{"compound": "CsSSeY", "space_group": "No. 164", "method": "r2SCAN+rVV10", "distance to the next valence band [eV]": 0.00}
{"compound": "Rb2ZnGe", "space_group": "Cmcm", "method": "r²SCAN", "distance to the next valence band [eV]": 0.67}
{"compound": "Br3FrRb2", "space_group": "No. 164", "method": "r2SCAN+rVV10", "distance to the next valence band [eV]": 0.00}
{"compound": "AlS", "space_group": "No. 166", "method": "r2SCAN+rVV10", "distance to the next valence band [eV]": 1.78}